Computed values

hexagonal MnTe(0001)/trigonal Nd₂O₂Se(0001) heterostructure; r²SCAN+rVV10 with HSE06 band edges (remark: 4f levels left out); VBM of MnTe relative to Nd₂O₂Se -0.528 eV; CBM of MnTe relative to Nd₂O₂Se -2.45 eV
Ni9IrGa2 (space group P4/mmm); r²SCAN; mean Bader charge on nickel atoms -0.04 e; mean Bader charge on iridium atoms -0.50 e; mean Bader charge on gallium atoms 0.43 e
Sr4Nb2O9 (space group P-1); r²SCAN; E_above_hull 29 meV/atom; cohesive energy Ec 6.19 eV atom⁻¹; mass per unit volume 5.21 g/cm^3
tetragonal ZrMnRu₂ (space group P4/mmm, tetragonal); r²SCAN; mean atoms-in-molecules (AIM) basin volume for Zr 12.1 Å^3; mean atoms-in-molecules (AIM) basin volume for Mn 11.6 Å^3; mean atoms-in-molecules (AIM) basin volume for Ru 19.1 Å^3
monoclinic Rb₃Pr₂PmS₆ (space group C2/m, monoclinic); r²SCAN+rVV10; electron effective mass along the a axis 0.51 mₑ; electron effective mass along b 0.51 mₑ; effective electron mass along c* 0.71 mₑ
TaRuPdPt (space group Pmmm); r²SCAN; partial DOS of Ta 5d states at EF per eV and Ta atom 0.22; partial DOS of Ru 4d states at EF per eV and Ru atom 1.17; partial DOS of Pd 4d states at EF per eV and Pd atom 0.56; partial DOS of Pt 5d states at EF per eV and Pt atom 0.59
Pd2Cu2Au (space group C2/m); r²SCAN; interband ε2 averaged over 800–2500 nm 34
Na3Nd2ErTe6 (space group C2/m); r²SCAN+rVV10 (remark: 4f levels left out); E_above_hull 3 meV/atom; mass per unit volume 5.57 g/cm^3; SOC-corrected formation energy -1.553 eV atom⁻¹
triclinic Cd₂B₂O₅ (space group P1̄, triclinic), Oᵢ center; HSE; donor level (+1/0) above Ev 0.83 eV; donor ionization energy (+1/0) 3.52 eV; transition level (0/-2) above Ev 1.96 eV; transition level (0/-2) below Ec 2.40 eV
monoclinic Ga₂AlP₃ (010) (space group Cc, monoclinic), 17.3-Å-thick slab; HSE; surface IP 5.91 eV
ilmenite TiSnO₃; r²SCAN+U+rVV10; average volume per atom 15.2 Å³/atom
TiRuO4 (space group Cmmm); r²SCAN; 3d-projected electron count per Ti site in the occupied bands 1.9; DOS-weighted average of E − EF over occupied Ti 3d states -5.16 eV; 4d-projected electron count per Ru site in the occupied bands 5.8; DOS-weighted average of E − EF over occupied Ru 4d states -3.81 eV; 2p-projected electron count per O site in the occupied bands 4.9; DOS-weighted average of E − EF over occupied O 2p states -4.71 eV
trigonal BaZnMnF₆ (space group P312, trigonal); r²SCAN+U; E_above_hull 29 meV/atom; mass per unit volume 4.26 g/cm^3
triclinic Ge₂W₃O₁₃ (space group P1, triclinic); r²SCAN; mass per unit volume 5.61 g/cm^3; energy relative to competing phases 76 meV/atom; cohesive energy Ec 5.88 eV atom⁻¹
rhombohedral CeB₂C (space group R3̄m, rhombohedral); r²SCAN; lightness in the CIE L*a*b* color space 74; redness (a*) -4; CIELAB yellow-blue coordinate b* 3; CIELAB chroma 5
monoclinic Ga₄N₃P (space group Pm, monoclinic), keeping the Al₄N₃P lattice; r²SCAN; minimum optical phonon frequency ω_min at the Γ point (imaginary modes negative) 81.47 cm⁻¹
trigonal Hf₃Ta₂S₃Se₇ (space group P3m1, trigonal), As_{S} center (site 2 of 3), 1-in-9 replacement; optB88-vdW; electronic DOS in a window of about ±0.4 eV centered on the Fermi energy 0.362 states/eV per atom
orthorhombic SrCaGe (space group Pnma, orthorhombic); r²SCAN; net spin moment 0.00 μB/atom
monoclinic SrGe₂Br₆ (space group C2/m, monoclinic); DD-RSH-CAM; theoretical Eg 4.02 eV
orthorhombic Fr₂CrS₂ (space group Ibam, orthorhombic); r²SCAN+rVV10; me* (DOS) 9.2 mₑ; effective density of states in the conduction band at room temperature 7e+20 cm^-3; energy offset of the next same-spin conduction band 0.47 eV; hole eff. mass 7.4 mₑ; hole DOS effective mass 7.9 mₑ; valence-band effective DOS at room temperature 5.5e+20 cm^-3
alpha-Mg2V2O7 (space group P21/c), V vacancy, site 4e at 0.36 0.74 0.03; r²SCAN with HSE06 band edges (remark: further charges may be stable); zero-phonon line for hole capture in charge state -1 3.14 eV; reorganization energy for hole capture by the q = -1 defect 1.32 eV; average phonon energy for hole capture in charge state -1 66 meV; lower-bound estimate of the Huang–Rhys parameter S for hole trapping in charge state -1 19.9; classical nonradiative hole-trapping barrier (defect charge -1 before capture) 0.63 eV; photoluminescence peak energy for radiative recombination of a valence-band hole with the defect in charge state -1 1.82 eV
trigonal Th₂AsI₂ (space group P3̄m1, trigonal); r²SCAN+rVV10; density of states at the Fermi energy 0.44 per eV per atom
orthorhombic Ni₂Pd₃Pt₃ (space group Pmmm, orthorhombic); r²SCAN; Js 0.39 T; DOS spin polarization at EF -38 %
hexagonal ZrCuSn (space group P6₃/mmc, hexagonal); r²SCAN; average volume per atom 18.6 Å³/atom